{"compound": "La6P2Sb3Se", "space_group": "C2/m, no. 12", "method": "r²SCAN+rVV10", "energy above hull [meV/atom]": 32, "cohesive energy [eV/atom]": 5.38, "states at Fermi level [per eV per atom]": 0.23, "unenhanced Sommerfeld coefficient [mJ/(mol K²)]": 6.4, "density [g/cm³]": 5.95, "formation energy with spin-orbit coupling [eV/atom]": -1.751}
{"compound": "B6PtSc2", "space_group": "Pbam, no. 55", "method": "r2SCAN", "energy above hull [meV/atom]": 14, "cohesive energy [eV/atom]": 6.32, "states at Fermi level [per eV per atom]": 0.26, "unenhanced Sommerfeld coefficient [mJ/(mol K²)]": 5.58, "density [g/cm³]": 6.61, "formation energy with spin-orbit coupling [eV/atom]": -0.670}
{"compound": "MgPdSr4", "space_group": "C2/c, no. 15", "method": "r2SCAN", "energy above hull [meV/atom]": 73, "cohesive energy [eV/atom]": 2.37, "states at Fermi level [per eV per atom]": 0.80, "unenhanced Sommerfeld coefficient [mJ/(mol K²)]": 11.22, "density [g/cm³]": 3.37}
{"compound": "CoHf2Rh", "space_group": "P4/mmm, no. 123", "method": "r2SCAN", "energy above hull [meV/atom]": 25, "cohesive energy [eV/atom]": 6.38, "states at Fermi level [per eV per atom]": 0.60, "unenhanced Sommerfeld coefficient [mJ/(mol K²)]": 5.64, "density [g/cm³]": 12.98, "formation energy with spin-orbit coupling [eV/atom]": -0.662}
{"compound": "Ba4Ag2N", "space_group": "P21/m", "method": "r2SCAN", "energy above hull [meV/atom]": 69, "cohesive energy [eV/atom]": 3.00, "states at Fermi level [per eV per atom]": 0.58, "unenhanced Sommerfeld coefficient [mJ/(mol K²)]": 9.59, "density [g/cm³]": 4.60}
{"compound": "C15 LaNi2", "method": "r2SCAN", "energy above hull [meV/atom]": 25, "cohesive energy [eV/atom]": 4.66, "states at Fermi level [per eV per atom]": 0.50, "unenhanced Sommerfeld coefficient [mJ/(mol K²)]": 3.54, "density [g/cm³]": 8.71, "measured": "LaNi2 (phase not stated): Sommerfeld coefficient = 12.519 mJ/(mol K²) (low-temperature heat capacity)"}
{"compound": "AlV8", "space_group": "I4/mmm, no. 139", "method": "r2SCAN", "energy above hull [meV/atom]": 43, "cohesive energy [eV/atom]": 4.63, "states at Fermi level [per eV per atom]": 0.97, "unenhanced Sommerfeld coefficient [mJ/(mol K²)]": 20.61, "density [g/cm³]": 5.84}
{"compound": "La2MgC", "space_group": "P63/mmc", "method": "r2SCAN", "energy above hull [meV/atom]": 103, "cohesive energy [eV/atom]": 4.41, "states at Fermi level [per eV per atom]": 0.67, "unenhanced Sommerfeld coefficient [mJ/(mol K²)]": 6.32, "density [g/cm³]": 4.69}
{"compound": "Ba5In2Bi6", "space_group": "Pbam", "method": "r²SCAN+rVV10", "energy above hull [meV/atom]": 0.0, "cohesive energy [eV/atom]": 3.37, "states at Fermi level [per eV per atom]": 0.04, "unenhanced Sommerfeld coefficient [mJ/(mol K²)]": 1.2, "density [g/cm³]": 6.95, "formation energy with spin-orbit coupling [eV/atom]": -0.927}
{"compound": "Ag3Ba6Zn", "space_group": "P2_1/m, no. 11", "method": "r2SCAN", "energy above hull [meV/atom]": 54, "cohesive energy [eV/atom]": 2.38, "states at Fermi level [per eV per atom]": 0.83, "unenhanced Sommerfeld coefficient [mJ/(mol K²)]": 19.5, "density [g/cm³]": 4.65}
{"compound": "SrPt2Ga", "space_group": "R-3m", "method": "r2SCAN", "energy above hull [meV/atom]": 2, "cohesive energy [eV/atom]": 4.94, "states at Fermi level [per eV per atom]": 0.38, "unenhanced Sommerfeld coefficient [mJ/(mol K²)]": 3.60, "density [g/cm³]": 11.85, "formation energy with spin-orbit coupling [eV/atom]": -0.914}
{"compound": "CrSe4Ti", "space_group": "P2/m, no. 10", "method": "r²SCAN+rVV10", "energy above hull [meV/atom]": 35, "cohesive energy [eV/atom]": 4.21, "states at Fermi level [per eV per atom]": 0.36, "unenhanced Sommerfeld coefficient [mJ/(mol K²)]": 5.10, "density [g/cm³]": 5.29}